Within r2SCAN, harmonic, K$_{2}$Na$_{2}$ZnP$_{2}$ (potassium sodium zinc phosphide) in R$\bar{3}$m, no. 166 is found to have a r2SCAN-calculated lowest optical vibrational frequency at Γ (minus sign for imaginary modes) of 57 cm⁻¹, a r2SCAN wavenumber of the highest optical mode at Γ excluding the non-analytical term of 420 cm⁻¹, a lowest r2SCAN phonon frequency at zone-boundary points q = G/2 (negative if imaginary) of 22 cm⁻¹, a wavenumber of the largest imaginary mode at the r²SCAN level (written as negative, 0 if absent) of 0 cm⁻¹, a maximum phonon frequency (r2SCAN) of 453 cm⁻¹ and a phonon DOS centroid (r2SCAN) of 143 cm⁻¹.
PbS$_{2}$ (lead sulfide) in Pnnm, no. 58 was studied in DFT (r2SCAN), where its median optical transition energy equals 4.077 eV.
Within r2SCAN+rVV10, PbS (100)/SrHCl (001), lattice match 2 is found to have a separation work of 0.266 J/m², a shortest interatomic distance across the interface of 3.28 Å and an interface dipole barrier of 0.0491 eV.
amorphous BCH (atomic ratio B:C:H = 40:55:5, 2.944 g/cm3) was studied in r2SCAN+rVV10 (remark: a learned potential made the glass; the glass is under strong stress; this method failed its lab check; its conductivities tend to be low), where its κ at 300 K in the Allen-Feldman model equals 2.00 W m⁻¹ K⁻¹ and its 300 K thermal diffusivity equals 0.807 mm²/s.
Within DFT (PBEsol), SiN2 in Pa-3 (-1.2% uniaxial strain along [001]) is found to have an electron effective mass m* of 0.65 mₑ.
the AlP (110)/GaP (110) heterointerface was studied in r2SCAN+rVV10 with HSE06 band edges, where its E$_{v}$(AlP) - E$_{v}$(GaP) equals -0.66 eV. Experiment gives the interface of AlP with GaP (zincblende) a valence band offset of 0.55 eV (GaP's edge is the higher).
CaYCu$_{2}$Sn$_{2}$ intermetallic in P$\bar{3}$m1, no. 164 was studied in DFT (r2SCAN), where its incompressibility equals 61 GPa.
ordered RbMg$_{0.5}$Cd$_{0.5}$Bi in P$\bar{4}$m2, no. 115 was studied in hybrid DFT (HSE06), where its theoretical lowest direct bandgap equals 0.46 eV and its theoretical E$_{g}$ (with SOC) equals 0.00 eV.
Within DFT (r2SCAN), Ta$_{4}$AsS in P4mm, no. 99 is found to have an incompressibility of 115 GPa.
The neutral Ca vacancy (VCa) in ZnCaSi$_{2}$N$_{4}$ in I$\bar{4}$, no. 82 (40-atom cell, from the pure elements) was studied in BLYP+D3 (remark: doubtful: it includes the strain energy of another functional's geometry), where its formation energy E$_{f}$ equals 6.76 eV.
Within DFT (PBEsol), BaMg intermetallic in Imma, no. 74 is found to have a mean density of states in a window of roughly ±0.2 eV centred on E$_{F}$ of 1.077 states/eV per atom, an average Fermi velocity of 3.597 10⁵ m/s, an isotropically averaged Drude plasma energy of 3.357 eV and a ρ$_{0λ}$ averaged over transport directions of 17.73 10⁻¹⁶ Ω m².
Within r2SCAN+rVV10, Ca(SCN)2·2H2O in Pnma is found to have an O NQCC (absolute value) of 8.40 MHz and a highest pure quadrupole resonance frequency of oxygen of 2.30 MHz.
Within DFT (r2SCAN), Rb4SrPu3O12 in Im-3m is found to have an electron effective mass m* of 3.40 mₑ.
Within HSE06 with spin–orbit coupling, holes in the valence band of Li$_{3}$YBi$_{2}$ intermetallic in P$\bar{3}$m1, no. 164 is found to have a peak thermoelectric power factor per relaxation time at 300 K of 1.8 ×10¹⁰ W/(m K² s), a peak thermoelectric power factor per relaxation time at 600 K of 6.9 ×10¹⁰ W/(m K² s) and a peak thermoelectric power factor per relaxation time at 900 K of 14 ×10¹⁰ W/(m K² s).
an In$_{3}$Au gate on a-HfO$_{2}$ was studied in DFT (r2SCAN) (remark: a learned potential made the glass), where its metal work function after separation from the dielectric equals 3.96 eV and its ideal work of separation with unrelaxed surfaces equals 0.572 J/m².
Within r2SCAN+rVV10, Ho2O2S in P-3m1 is found to have a mass density of 8.23 g cm⁻³ and a formation energy with respect to competing phases of -118 meV atom⁻¹. Experiment gives it a density of 8.02 g/cm³ (X-ray).
Within DFT (r2SCAN), Ca$_{3}$TaO$_{6}$ (calcium tantalum oxide) in C2/m, no. 12 is found to have a heat of formation of -3.03 eV atom⁻¹.
Na2BeCl4 in Pnma was studied in r2SCAN shifted to the HSE06 gap, where its refractive index extrapolated to infinite wavelength equals 1.59, its electronic part of the relative permittivity (ε$_{el}$) equals 2.52, its real refractive index (589 nm) equals 1.60, its birefringence Δn at long wavelengths equals 0.005, its birefringence at a wavelength of 589 nm equals 0.005 and its Abbe value equals 53.
Within r2SCAN+rVV10, CaYNi$_{2}$ intermetallic in R3m, no. 160 is found to have an ε$_{2}$^inter(3 eV) of 8.2 and an ε$_{2}$^inter(5 eV) of 3.5.
Within DFT (r2SCAN), Ba$_{2}$MgPtO$_{6}$ (barium magnesium platinum oxide) in Fm$\bar{3}$m, no. 225 is found to have a Curie temperature (Tc) of 232 K, a magnetic ordering temperature in the mean-field approximation of 305 K, a θ$_{CW}$ of 305 K and a magnon bandwidth W of 117 meV.
Within r2SCAN with spin–orbit coupling, VMn$_{4}$Ga$_{3}$ intermetallic in P4/mmm, no. 123 is found to have a V orbital magnetic moment (spin quantization axis along c) of -0.021 μB and a V orbital moment for magnetization along the a axis of -0.022 μB.
Within TASK, CsLaIn2I6 in R3 is found to have a harmonic mean of the directional hole effective masses of 0.721 mₑ.
Within the study of a defect (r2SCAN+rVV10, against HSE06's band edges), a H interstitial (H$_{i}$) in Rh$_{2}$ZrScSbTe in P$\bar{4}$m2, no. 115 is found to have a formation energy of the defect with the Fermi level at mid-gap, under growth conditions that favour it of 1.82 eV.
Ca$_{2}$FeN$_{2}$ (calcium iron nitride) in C2/m, no. 12 was studied in r2SCAN with spin–orbit coupling, where its μ$_{orb}$ of Fe (spins ∥ [4 0 $\bar{3}$]) equals 0.027 μB and its μ$_{orb}$ of Fe (spins ∥ [102]) equals 0.036 μB.
Ti$_{10}$GeSb$_{6}$ in P$\bar{3}$1m, no. 162 was studied in DFT (r2SCAN), where its Ti 3d PDOS at E$_{F}$ (states/eV/Ti atom) equals 1.05, its Ge 4s PDOS at E$_{F}$ (states/eV/Ge atom) equals 0.010, its Ge 4p PDOS at E$_{F}$ (states/eV/Ge atom) equals 0.046, its Sb 5s PDOS at E$_{F}$ (states/eV/Sb atom) equals 0.006 and its Sb 5p PDOS at E$_{F}$ (states/eV/Sb atom) equals 0.074.
Within DFT (r2SCAN), Sc3Ir2Cu in P4/mmm is found to have an atomic volume of 16.7 Å^3/atom.
Within MGGAC, BiSbO$_{3}$ in Pna2$_{1}$, no. 33 is found to have a theoretical band gap of 3.04 eV.
Within DFT (r2SCAN), Zr$_{2}$Pd$_{2}$GaBi intermetallic in I$\bar{4}$2d, no. 122 (at 300 K) is found to have a phononic part of the thermal conductivity of 7.3 W m⁻¹ K⁻¹, an isotope-pure lattice thermal conductivity (LTC) of 7.4 W m⁻¹ K⁻¹, a lattice thermal conductivity κ$_{L}$ for 100 nm grains of 3.8 W m⁻¹ K⁻¹, a lattice contribution to the thermal diffusivity of 3.9 mm²/s, a constant-volume volumetric heat capacity ρc_v of 1.88 MJ/(m³ K) and a heat-capacity-weighted anharmonic phonon linewidth as a percentage of frequency of 0.56.
marcasite FeS2 in Pnnm was studied in DFT (r2SCAN), where its lowest zone-center optical phonon frequency (negative if imaginary) equals 211.7 cm⁻¹, its average lattice thermal conductivity at 300 K equals 55.95 W m⁻¹ K⁻¹ and its direction-averaged lattice contribution to the thermal conductivity at 300 K with every element isotopically pure equals 60.78 W m⁻¹ K⁻¹. When FeS2 (pyrite, Pa-3) is measured, the thermal conductivity is 37.9 W/(m K) (273 K).
HgScBr$_{3}$ (mercury scandium bromide) in R$\bar{3}$, no. 148 was studied in r2SCAN+rVV10, where its energy spacing of the two uppermost valence bands equals 1.17 eV.
Within DFT (PBEsol), K$_{3}$LuBi$_{2}$O$_{8}$ (potassium lutetium bismuth oxide) in P$\bar{3}$m1, no. 164 is found to have a heat of formation of -1.55 eV atom⁻¹.
Nb14MoSn in P4/mmm was studied in DFT (r2SCAN), where its stiffness coefficient c$_{11}$ equals 252 GPa, its stiffness coefficient c$_{12}$ equals 137 GPa, its stiffness coefficient c$_{13}$ equals 136 GPa, its stiffness coefficient c$_{33}$ equals 255 GPa, its stiffness coefficient c$_{44}$ equals 17.7 GPa and its stiffness coefficient c$_{66}$ equals 9.2 GPa.